Computed values

DFT (r2SCAN) predicts that Os2RuZr3B3 (space group Pmma) has a cell volume (Z = 2) of 240.3 Å³ and a volume per atom of 13.35 Å³. DFT (PBEsol) predicts that SnPb3MgS5 (space group R3m) has a cell volume (hexagonal axes) of 709.9 Å³ and a number of formula units Z of 3. DFT (r2SCAN) gives WNb4 (space group R-3m) a cell volume (hexagonal axes) of 262.6 Å³ and a number of formula units Z of 3. revPBE+D3 gives orthorhombic perovskite strontium hafnate (space group Pnma) a cell volume (Z = 4) of 275.2 Å³ and a volume per atom of 13.76 Å³. DFT (r2SCAN) predicts that In4C (space group P2_1/m) has a cell volume of 1852 Å³ and a number of atoms in the cell of 80. DFT (r2SCAN) predicts that Ir10FeB3 (space group Fm-3m) has a cell volume of 1449 Å³, a number of atoms in the cell of 112 and a volume per atom of 12.94 Å³. DFT (r2SCAN) predicts that ZnPt2Si2 (space group C2/m) has a cell volume (Z = 2) of 160.5 Å³ and a volume per atom of 16.05 Å³. rigid-ion Morse (force field) gives NiEr2BaO5 (space group Immm) a cell volume of 247.0 Å³, a number of atoms in the cell of 18 and a volume per atom of 13.72 Å³. MACE-MPA-0 (machine-learned potential) gives BiRbO2 (space group R-3m) a cell volume (hexagonal axes) of 231.6 Å³, a number of atoms in the cell of 12 and a volume per atom of 19.30 Å³. DFT (r2SCAN) gives Cu16SiB16S31 (space group P2) a cell volume (64 atoms) of 903.7 Å³. DFT (r2SCAN) predicts that Ti3CrCo2 (space group P4/mmm) has a cell volume of 81.78 Å³ and a number of formula units Z of 1. DFT (LDA) predicts that Y2ScAlN4 (space group C2/m) has a cell volume (16 atoms) of 188.3 Å³ and a volume per atom of 11.77 Å³. HSE12s gives AgCu3YMg (space group R3m) a cell volume (hexagonal axes) of 311.1 Å³ and a number of formula units Z of 3. DFT (r2SCAN) predicts that PbSi5Ge6 (space group P3m1) has a cell volume (Z = 1) of 273.4 Å³. PBE+D3(BJ) predicts that Al3B3N3SbP2 (space group P-62m) has a cell volume (12 atoms) of 174.3 Å³. r2SCAN+rVV10 predicts that LaBO2F2 (space group C2) has a cell volume of 295.2 Å³, a number of formula units Z of 4 and a volume per atom of 12.30 Å³. r2SCAN+U predicts that SrMn5O6 (space group C2) has a cell volume (Z = 2) of 341.8 Å³. optB86b-vdW predicts that GaNiLu (space group P-6m2) has a cell volume (3 atoms) of 51.79 Å³. DFT (PBEsol) gives GeC (space group R3m) a cell volume (hexagonal axes, Z = 87) of 2068 Å³. PET-OMat-S (machine-learned potential) gives VHfSi2 (space group Cmmm) a cell volume of 123.6 Å³, a number of atoms in the cell of 8 and a volume per atom of 15.45 Å³. PET-OMat-S+D3(BJ) (machine-learned potential) gives lithium iodate (space group P6_3) a cell volume (Z = 2) of 129.3 Å³. GAM gives SC16 gallium arsenide (space group Pa-3) a cell volume (16 atoms) of 373.0 Å³ and a volume per atom of 23.31 Å³. DFT (r2SCAN) gives GaHgGd (space group P6_3/mmc) a cell volume of 135.5 Å³ and a number of formula units Z of 2. DFT (r2SCAN) gives SrHf2CoP4 (space group P2/m) a cell volume (16 atoms) of 314.7 Å³ and a volume per atom of 19.67 Å³. PET-OMat-S (machine-learned potential) gives L12 ScGa3 (space group Pm-3m) a cell volume of 70.12 Å³, a number of atoms in the cell of 4 and a volume per atom of 17.53 Å³. DFT (PBEsol) predicts that NiRh4Hf3 (space group P4/mmm) has a cell volume of 124.5 Å³ and a number of atoms in the cell of 8. r2SCAN+U predicts that FeBaSi3O9 (space group Ama2) has a cell volume of 739.8 Å³ and a number of atoms in the cell of 56. DFT (PBEsol) gives Fe3Mn (space group Fm-3m) a cell volume of 171.7 Å³ and a number of atoms in the cell of 16. r2SCAN+SOC gives Tl2FrCl3 (space group I4/mmm) a cell volume (12 atoms) of 451.3 Å³. DFT (r2SCAN) predicts that Sn16GaBe15P32 (space group P-4) has a cell volume of 1283 Å³, a number of atoms in the cell of 64 and a volume per atom of 20.05 Å³. DFT (r2SCAN) predicts that PdPrP (space group P6_3/mmc) has a cell volume of 123.4 Å³ and a number of formula units Z of 2. SevenNet-0 (machine-learned potential) gives GaAlMo4W2 (space group P1) a cell volume of 372.0 Å³, a number of formula units Z of 3 and a volume per atom of 15.50 Å³.